- amorphous tantalum hafnium germanium oxide (Hf/(Ta+Hf+Ge) = 0.33, Ge/(Ta+Hf+Ge) = 0.26): r2SCAN+rVV10 (remark: a learned potential made the glass) k_min(300 K) in the Cahill-Pohl model 0.77 W m-1 K-1, high-temperature minimum thermal conductivity (Cahill model) 0.83 W m-1 K-1, P-wave velocity VP 3.98 km/s, transverse sound velocity vt 2.24 km/s
- amorphous tin indium hafnium gallium oxide (In/(Sn+In+Hf+Ga) = 0.27, Hf/(Sn+In+Hf+Ga) = 0.16, Ga/(Sn+In+Hf+Ga) = 0.11): r2SCAN+rVV10 (remark: a learned potential made the glass) k_min(300 K) in the Cahill-Pohl model 0.93 W m-1 K-1, high-temperature minimum thermal conductivity (Cahill model) 1.0 W m-1 K-1, P-wave velocity VP 5.01 km/s, transverse sound velocity vt 2.60 km/s
- amorphous silicon zinc oxide (Zn/(Si+Zn) = 0.34): r2SCAN+rVV10 (remark: a learned potential made the glass) k_min(300 K) in the Cahill-Pohl model 0.92 W m-1 K-1, high-temperature minimum thermal conductivity (Cahill model) 1.0 W m-1 K-1, P-wave velocity VP 4.91 km/s, transverse sound velocity vt 2.90 km/s
- a-Se-Ge-Te (26 at.% Ge and 18 at.% Te, balance Se): r2SCAN+rVV10 (remark: a learned potential made the glass; its conductivities tend to be high) k_min(300 K) in the Cahill-Pohl model 0.24 W m-1 K-1, high-temperature minimum thermal conductivity (Cahill model) 0.24 W m-1 K-1, P-wave velocity VP 2.10 km/s, transverse sound velocity vt 1.14 km/s
- a-SiC0.435N0.739 (2.993 g/cc): r2SCAN+rVV10 (remark: a learned potential made the glass) k_min(300 K) in the Cahill-Pohl model 1.6 W m-1 K-1, high-temperature minimum thermal conductivity (Cahill model) 2.6 W m-1 K-1, P-wave velocity VP 10.5 km/s, transverse sound velocity vt 6.41 km/s
- a-SiAlON (33.6 at.% Si, 5 at.% Al, 35 at.% O and 26.4 at.% N): r2SCAN+rVV10 (remark: a learned potential made the glass) k_min(300 K) in the Cahill-Pohl model 1.4 W m-1 K-1, high-temperature minimum thermal conductivity (Cahill model) 1.8 W m-1 K-1, P-wave velocity VP 8.04 km/s, transverse sound velocity vt 4.65 km/s
- a-AlHfSiLaON (27.4 at.% Al, 5.1 at.% Hf, 3.5 at.% Si, 3.1 at.% La, 56.6 at.% O and 4.3 at.% N): r2SCAN+rVV10 (remark: a learned potential made the glass) k_min(300 K) in the Cahill-Pohl model 1.2 W m-1 K-1, high-temperature minimum thermal conductivity (Cahill model) 1.4 W m-1 K-1, P-wave velocity VP 6.32 km/s, transverse sound velocity vt 3.51 km/s
- a-SiAlON (26.5 at.% Si, 13.6 at.% Al, 32.9 at.% O and 27 at.% N): r2SCAN+rVV10 (remark: a learned potential made the glass) k_min(300 K) in the Cahill-Pohl model 1.4 W m-1 K-1, high-temperature minimum thermal conductivity (Cahill model) 2.0 W m-1 K-1, P-wave velocity VP 8.47 km/s, transverse sound velocity vt 4.83 km/s
- amorphous tin silicon indium oxide (Si/(Sn+Si+In) = 0.28, In/(Sn+Si+In) = 0.17): r2SCAN+rVV10 (remark: a learned potential made the glass) k_min(300 K) in the Cahill-Pohl model 0.94 W m-1 K-1, high-temperature minimum thermal conductivity (Cahill model) 1.1 W m-1 K-1, P-wave velocity VP 5.01 km/s, transverse sound velocity vt 2.68 km/s
- a-Se-Te-Ag (25 at.% Te and 15 at.% Ag, balance Se): r2SCAN+rVV10 (remark: a learned potential made the glass; its conductivities tend to be high) k_min(300 K) in the Cahill-Pohl model 0.28 W m-1 K-1, high-temperature minimum thermal conductivity (Cahill model) 0.29 W m-1 K-1, P-wave velocity VP 2.38 km/s, transverse sound velocity vt 1.22 km/s
- amorphous bismuth tungsten oxide (W/(Bi+W) = 0.33): r2SCAN+rVV10 (remark: a learned potential made the glass; the cells have voids) k_min(300 K) in the Cahill-Pohl model 0.45 W m-1 K-1, high-temperature minimum thermal conductivity (Cahill model) 0.46 W m-1 K-1, P-wave velocity VP 2.64 km/s, transverse sound velocity vt 1.44 km/s